Within r2SCAN, Al₄InSb₅ (I4̄) is found to have a unit cell volume of 611.1 Å³ and a number of formula units Z of 2.

Within CHGNet 0.3.0+D3(BJ) (machine-learned potential), AlAsIn₃P₃ (Cm) is found to have a unit cell volume of 389.8 Å³ and a number of formula units Z of 2.

Within PBEsol, BaBr₆Te (C2/m) is found to have a unit cell volume of 569.1 Å³ and a number of atoms in the cell of 16.

Sr3Cu (Cmcm) was studied in r2SCAN+rVV10, where its unit cell volume equals 649.9 Å³, its number of atoms in the cell equals 16 and its volume per atom equals 40.62 Å³.

MnO₇Rb₂V₂ (P4̄2₁m) was studied in PBE+U, where its unit cell volume equals 464.2 Å³ and its number of formula units Z equals 2.

Within r2SCAN+rVV10, osarsite (AsOsS) is found to have a unit cell volume of 196.9 Å³, a number of formula units Z of 4 and a volume per atom of 16.41 Å³.

AgCl₅Li₄ (R3m) was studied in PET-MAD-S 1.6 (machine-learned potential), where its unit cell volume (hexagonal axes) equals 649.0 Å³ and its number of atoms in the cell equals 30.

AuCaRuSi₂ (I4̄m2) was studied in MACE-MPA-0 (machine-learned potential), where its unit cell volume equals 177.8 Å³, its number of atoms in the cell equals 10 and its volume per atom equals 17.78 Å³.

LaLuP2 (P4/mmm) was studied in PBEsol, where its unit cell volume (Z = 1) equals 94.64 Å³ and its volume per atom equals 23.66 Å³.

Within r2SCAN+rVV10, Mo₃S₅Te (P31m) is found to have a unit cell volume (9 atoms) of 179.0 Å³ and a volume per atom of 19.89 Å³.

BaPb₃S₆Sr₂ (C2/m) was studied in PET-MAD-S 1.6 (machine-learned potential), where its unit cell volume equals 675.7 Å³, its number of formula units Z equals 2 and its volume per atom equals 28.16 Å³.

Within r2SCAN, AsBaO₆Ta (P312) is found to have a unit cell volume (Z = 1) of 132.3 Å³.

HgReCl6 (P-31c) was studied in r2SCAN+rVV10, where its unit cell volume equals 414.2 Å³ and its number of formula units Z equals 2.

I₆LiTl₂Y (Fm3̄m) was studied in LDA, where its unit cell volume equals 1457 Å³ and its number of formula units Z equals 4.

Within AM05, ordered Ta₀.₈Nb₀.₂C (R3̄m) is found to have a unit cell volume (hexagonal axes, 30 atoms) of 328.2 Å³.

Within HSE06, MgSe (Cm) is found to have a unit cell volume (Z = 6) of 315.0 Å³ and a volume per atom of 26.25 Å³.

Within PBEsol, AlNi₂Ti (Fm3̄m) is found to have a unit cell volume of 197.7 Å³, a number of atoms in the cell of 16 and a volume per atom of 12.36 Å³.

Within r2SCAN, triplite-type Cd₂FO₄P is found to have a unit cell volume (64 atoms) of 844.8 Å³.

Within PBEsol, Ag₂Ni₂Sn₃ (Amm2) is found to have a unit cell volume (Z = 2) of 259.9 Å³ and a volume per atom of 18.56 Å³.

CoMoPt₂ (Cmcm) was studied in r2SCAN, where its unit cell volume (Z = 4) equals 227.8 Å³.

Within r2SCAN, CuLaRh (Imma) is found to have a unit cell volume of 219.7 Å³ and a number of formula units Z of 4.

Within PBEsol, CCr₂O (Cmcm) (remark: doubtful: the cells may be in different spin or electronic states, so their differences needn't come from the stated change) is found to have a unit cell volume (16 atoms) of 138.6 Å³.

Cl₆HgNa₂Pb (R3) was studied in MACE-MPA-0 (machine-learned potential), where its unit cell volume (hexagonal axes) equals 845.8 Å³ and its number of atoms in the cell equals 30.

GeSeSnTe (P4/mmm) was studied in PET-OMat-S (machine-learned potential), where its unit cell volume equals 111.7 Å³ and its number of atoms in the cell equals 4.